First-principles data

Task: estimate the r2SCAN with HSE06 band edges result for a N-site vacancy (VN) in orthorhombic BeSiN<sub>2</sub> (on the 4a site, fractional coordinates 0.08, 0.62, 0.37).
Answer: zero phonon line (hole capture at charge 0) 4.57 eV, relaxation energy (hole capture at charge 0) 0.97 eV, mean phonon energy (hole capture at charge 0) 85 meV, lower bound on the Huang Rhys factor (hole capture at charge 0) 11.5, classical barrier to nonradiative capture (hole capture at charge 0) 3.32 eV and emission peak if radiative (hole capture at charge 0) 3.59 eV

Task: estimate the r²SCAN result for Cr<sub>3</sub>SnS<sub>8</sub> (R-3m).
Answer: ratio of the second-greatest to the greatest of the three principal plasma energies 1, share of sunlight that a flat surface absorbs 67 %, transmittance of daylight through a film 10 nm thick 62 %, plasmonic quality −ε1/ε2 at 633 nm 0.00, reflectance at 633 nm 25 % and contrast of the reflectance between polarisations at 633 nm 0 points

Task: estimate the PET-OMAD-S (machine-learned potential) result for In2AlGa2P4As (Cm).
Answer: bulk modulus 70 GPa

Q: What does HSE06 give for a pair made of a Li substitutional on Ga and an O substitutional on N (LiGa–ON) in hexagonal GaN?
A: The transition level above valence band (+1/0) is 0.16 eV, the transition level below conduction band (+1/0) is 3.04 eV, the transition level above valence band (0/-1) is 0.72 eV and the transition level below conduction band (0/-1) is 2.48 eV.

Task: estimate the r2SCAN + spin-orbit coupling result for Ba<sub>2</sub>Pa<sub>2</sub>O<sub>7</sub> (Imma).
Answer: r2SCAN gap with the coupling 2.99 eV

Task: estimate the r2SCAN+rVV10 and PBEsol+U result for FeIn<sub>2</sub>TeSe<sub>3</sub> (P1) (remark: signs depend on the cell's orientation).
Answer: piezoelectric strain coefficient (d11) -0.4 pC/N, piezoelectric strain coefficient (d12) 1.3 pC/N, piezoelectric strain coefficient (d13) -0.9 pC/N, piezoelectric strain coefficient (d14) 4.4 pC/N, piezoelectric strain coefficient (d15) -2.2 pC/N and piezoelectric strain coefficient (d16) -0.2 pC/N

Q: What does r2SCAN+rVV10 give for a film of CaGa<sub>2</sub>As<sub>2</sub>(10-14) on AgCl(100)?
A: The work of separation is 0.91 J/m², the shortest distance across is 2.56 Å and the interface dipole is -0.39 eV.

Q: What does r²SCAN give for Tl4Mg3SnF12 (Im-3m)?
A: The mean Bader basin volume (Tl) is 25.6 Å³, the mean Bader basin volume (Mg) is 4.7 Å³, the mean Bader basin volume (Sn) is 16.5 Å³ and the mean Bader basin volume (F) is 14.1 Å³.